Calculated properties

When MoCoB(210) surface in Pnma, no. 62 is calculated with r2SCAN (remark: on (210), O next to Mo, H to B, Co and Mo), the ΔE‡_diss(H2O*, r²SCAN) is 0.77 eV, the energy of the H2O dissociation transition state with the r2SCAN functional is -0.19 eV and the E_ads(dissociated H2O, adjacent fragments, r2SCAN) is -1.37 eV.